First-principles data

| compound | functional | result |
|---|---|---|
| germanium–Hg₀.₂₅Zn₀.₇₅S₀.₅Se₀.₅ heterointerface on a (110) GaAs substrate | HSE06 + SOC | valence band offset E_v(Ge) − E_v(Hg₀.₂₅Zn₀.₇₅S₀.₅Se₀.₅) 1.408 eV; computed energy gap of Ge 0.711 eV; computed energy gap of Hg₀.₂₅Zn₀.₇₅S₀.₅Se₀.₅ 1.845 eV |
| germanium–AlₓGa₁₋ₓAs (x = 0.0625) heterointerface on a (110) Zn₀.₆₂₅Mg₀.₃₇₅Se substrate | HSE06 + SOC | valence band offset E_v(Ge) − E_v(Al₀.₀₆₂₅Ga₀.₉₃₇₅As) 0.630 eV; computed energy gap of Ge 0.361 eV; computed energy gap of Al₀.₀₆₂₅Ga₀.₉₃₇₅As 1.040 eV |
| LaIn0.5Lu0.5O3/LaScO3 on LaScO3(001) | a dielectric-dependent hybrid + SOC | valence band offset E_v(LaIn₀.₅Lu₀.₅O₃) − E_v(LaScO₃) 0.359 eV; computed energy gap of LaIn₀.₅Lu₀.₅O₃ 5.945 eV; computed energy gap of LaScO₃ 6.168 eV |
| La0.5Y0.5ScO3/SrGeO3 on SrTiO3(001) | a dielectric-dependent hybrid + SOC | valence band offset E_v(La₀.₅Y₀.₅ScO₃) − E_v(SrGeO₃) 0.040 eV; computed energy gap of La₀.₅Y₀.₅ScO₃ 6.366 eV; computed energy gap of SrGeO₃ 2.206 eV |